LaCoC2 (space group Cc) by r2SCAN meta-GGA -> √⟨u²⟩ per Cartesian component for La at 298 K 0.067 angstrom, √⟨u²⟩ per Cartesian component for Co at 298 K 0.067 angstrom, √⟨u²⟩ per Cartesian component for C at 298 K 0.072 angstrom
Zn$_2$PtSr$_2$ (space group C2/m) by r2SCAN meta-GGA -> 46 component of the elastic stiffness tensor in Voigt notation 0.5 GPa
U$_2$AcCs$_3$S$_9$ (space group P$\bar{3}$m1) by r²SCAN+rVV10 -> E above hull 57 meV per atom, energy of cohesion 4.70 eV atom⁻¹, crystal density 5.05 g/cm³, energy of formation including the spin-orbit interaction -1.663 eV atom⁻¹
Bi3O3(AsO4) (space group R3m), holes by r²SCAN + SOC -> Seebeck coefficient S at T = 900 K and doping concentration 1e+18 cm⁻³ 815 uV/K, Seebeck coefficient S at T = 900 K and doping concentration 1e+19 cm⁻³ 616 uV/K, Seebeck coefficient S at T = 900 K and doping concentration 1e+20 cm⁻³ 418 uV/K, Seebeck coefficient S at T = 900 K and doping concentration 1e+21 cm⁻³ 218 uV/K
GaIn$_4$Mg (space group C2/m) by r2SCAN meta-GGA -> formation energy per atom 0.00 eV atom⁻¹
dirubidium pentasulfide (space group P2$_1$2$_1$2$_1$) by r²SCAN+rVV10 -> E above hull 0.0 meV per atom, energy of cohesion 3.18 eV atom⁻¹, crystal density 2.83 g/cm³; vs experiment: density = 2.618 g/cm³ (orthorhombic)
Sn$_7$Te (space group Fm$\bar{3}$m) by r2SCAN meta-GGA -> formation energy per atom 0.25 eV atom⁻¹
Fm-3m Mg2Sn(111) on P63/mmc MoSe2(0001) by r²SCAN+rVV10 with HSE06 band edges -> hole barrier from Mg$_2$Sn into MoSe$_2$ 1.13 eV, electron barrier from MoSe$_2$ into Mg$_2$Sn -0.229 eV
amorphous Hf$_{0.6}$Sc$_{0.3}$Al$_{0.1}$O$_{1.075}$N$_{0.483}$ by r²SCAN+rVV10 (remark: a learned potential made the glass; this method failed its lab check; its conductivities tend to be low) -> κ$_{AF}$(300 K) 0.822 W/m·K, D$_{th}$ at 300 K 0.332 mm²/s
SnScF$_7$ (space group P2$_1$) by r2SCAN meta-GGA -> calculated direct gap E$_g$^dir 5.96 eV, calculated electronic band gap E$_g$ with SOC included 5.96 eV
TbH2 (space group Fm-3m) by r2SCAN meta-GGA -> mean Bader effective charge Q$_B$ of Tb 1.63 e, mean Bader effective charge Q$_B$ of H -0.81 e
Y8RuAu2 (space group C2/m) by r2SCAN meta-GGA -> Y 4d projected DOS at the Fermi level (states/eV per Y atom) 0.65, Ru 4d projected DOS at the Fermi level (states/eV per Ru atom) 0.21, Au 5d projected DOS at the Fermi level (states/eV per Au atom) 0.065
SrSn$_2$Cl$_6$·5H$_2$O (space group C2/c), N$_\text{O}$, site 8f at 0.18 0.07 0.32 by r²SCAN+rVV10 with HSE06 band edges -> transition level ε(+/-) measured from the VBM 1.61 eV, transition level ε(+/-) measured down from the CBM 3.21 eV
RuYbCa$_2$O$_6$ (space group P2$_1$/c), at 300 K by r2SCAN meta-GGA -> a-axis lattice thermal conductivity 3.8 W/m·K, κ$_L$ along b 3.7 W/m·K, κ$_L$,c 3.9 W/m·K
C6H12O (space group Pc) by r²SCAN+rVV10 shifted to the HSE06 gap -> refractive index for 589 nm light polarised parallel to the b-axis 1.58, refractive index at 589 nm in a direction 15° from the a axis 1.59, principal refractive index at 589 nm (axis inclined 33° to c) 1.60
Au$_8$Ni (space group I4/mmm) by PET-OMat-S (machine-learned potential) (remark: without LO-TO splitting) -> highest optical phonon frequency at Γ 139 cm-1